Calculated properties

1. Rb2Al2Se3S (P1): DFT (PBEsol) unit cell volume 241.8 Å³, number of formula units Z 1, volume per atom 30.22 Å³
2. TlHfTe2 (P-3m1, no. 164): r2SCAN+rVV10 conventional cell volume 119.9 Å³, number of atoms in the cell 4
3. Pb2SBr2 (R-3m, no. 166): SCAN+rVV10 volume of the conventional unit cell (hexagonal axes) 466.7 Å³, number of formula units Z 3, volume per atom 31.11 Å³
4. NbCo4Ga (F-43m, no. 216): HSE06 hybrid DFT unit cell volume (24 atoms) 281.3 Å³
5. Ni2O(AsO4) (C2/c, no. 15): r2SCAN+U volume of the conventional unit cell (Z = 4) 354.6 Å³, volume per atom 11.08 Å³
6. BaAs2InS4 (I222, no. 23): HSE06 hybrid DFT unit-cell volume 389.8 Å³, number of atoms in the cell 16
7. Co3Ta2Se8 (Pbam, no. 55): r2SCAN meta-GGA conventional cell volume 562.1 Å³, number of atoms in the cell 26, volume per atom 21.62 Å³
8. NiTaF6 (C2/m): r2SCAN+rVV10 unit cell volume 213.8 Å³, number of formula units Z 2
9. YIrSi (P213, no. 198): r2SCAN meta-GGA volume of the conventional unit cell 240.4 Å³, number of atoms in the cell 12, volume per atom 20.03 Å³
10. CsInO2 (R-3m): r2SCAN meta-GGA volume of the unit cell (hexagonal axes, 12 atoms) 204.0 Å³, volume per atom 17.00 Å³
11. L12 Ni3Au: MACE-MPA-0 (machine-learned potential) unit cell volume 50.69 Å³, number of formula units Z 1
12. Ce2Ni2In (P4/mbm, no. 127): r2SCAN meta-GGA unit-cell volume (10 atoms) 203.2 Å³, volume per atom 20.32 Å³
13. CuNi2Se4 (C2/m, no. 12): r2SCAN meta-GGA volume of the unit cell (14 atoms) 244.0 Å³
14. NaCl-type lanthanum monotelluride: optB88-vdW conventional cell volume (8 atoms) 272.3 Å³
15. Ag2HgBr2I2 (P1): PET-OMat-S (machine-learned potential) cell volume (Z = 1) 260.4 Å³
16. cobalt dioxide (I4/m, no. 87): HSE06 hybrid DFT unit cell volume (24 atoms) 247.7 Å³